Calculated properties

compound	space group	functional	result
Sr3Ir8B6	Fmmm	DFT (r2SCAN)	interband ε2 (0.5 eV) 20; interband ε2 (0.75 eV) 20; interband ε2 (1 eV) 21; interband ε2 (1.25 eV) 21; interband ε2 (1.5 eV) 20; interband ε2 (2 eV) 18
orthorhombic Rh₅ZnGa₆	No. 71	DFT (r2SCAN)	interband ε2 (3 eV) 14; interband ε2 (5 eV) 9.3
rock salt ScSb	No. 225	r2SCAN+rVV10	interband ε2 (3 eV) 14; interband ε2 (5 eV) 6.8
orthorhombic Ta₄IrC₂	No. 63	DFT (r2SCAN)	interband ε2 (3 eV) 14; interband ε2 (5 eV) 13